formula	symmetry	theory	result
Ta2Zr3CN4	Amm2	PET-OMat-S (machine-learned potential)	cell volume V (20 atoms) 239.2 Å³
PtSe	P42/mmc	r2SCAN meta-GGA	cell volume V (Z = 2) 86.59 Å³
Hf5ZrCN5	Cm	PET-OMat-S (machine-learned potential)	cell volume V (Z = 2) 285.6 Å³
BeAg2SnSe4	I-42m	r2SCAN meta-GGA	cell volume V (16 atoms) 391.5 Å³